With DFT (r2SCAN), we obtain for Y3BiTe2 (space group No. 12) a magnetic moment per formula unit of 0.00 μB.
Calculations on MgTiN2 (space group R-3m) with r2SCANh yield a total spin moment of 0.00 μB per formula unit.
Calculations on Ni2Be2Ga (space group No. 139) with DFT (r2SCAN) yield a net magnetic moment of 0.00 μB/formula unit.
With r2SCAN+U+rVV10, we obtain for Cs2CuSbCl6 (space group Fm-3m) a total magnetization of 0.00 μB per formula unit.
With DFT-PBE, we obtain for cubic CoPb2TeO6 (remark: not the ground state) a total magnetization of 3.00 μB per formula unit.
With r2SCAN+rVV10, we obtain for Tl2FeAlO4 (space group No. 82) a magnetic moment of 0.00 μB/formula unit.
Calculations on protoenstatite (magnesium metasilicate) with hybrid DFT (HSE06) yield a total magnetic moment of 0.00 μB per formula unit.
With r2SCAN+rVV10, we obtain for YScCl6 (space group No. 146) a net magnetisation per formula unit of 0.00 μ_B.
Calculations on VAu4 (space group No. 87) with DFT (LDA) (remark: other calculations of this phase find no net moment) yield a total magnetic moment of 1.75 μB/formula unit.
Calculations on Rb11Bi5O12 (space group No. 8) with r2SCAN+rVV10 yield a total magnetic moment per formula unit of 0.00 μB.
With DFT (r2SCAN), we obtain for LaZr3N5 (space group Cmcm) a magnetic moment of 0.00 μB per formula unit.
Calculations on Ir2CoAl2 (space group I4/mmm) with DFT-PBEsol (remark: another spin order may be lower) yield a magnetic moment per formula unit of 2.14 μB.
With DFT (r2SCAN), we obtain for CsBa2Al2H11 (space group I4/mmm) a magnetic moment of 0.00 μB per formula unit.
With DFT (r2SCAN), we obtain for Ba2HfZrO6 (space group P4/mmm) a magnetic moment of 0.00 μB per formula unit.
Calculations on BaAuInO4 (space group P21/m) with DFT (r2SCAN) yield a net magnetisation per formula unit of 0.00 μ_B.
With DFT (r2SCAN), we obtain for FeCu3Si8P12 (space group No. 1) a total spin moment of 0.00 μB per formula unit.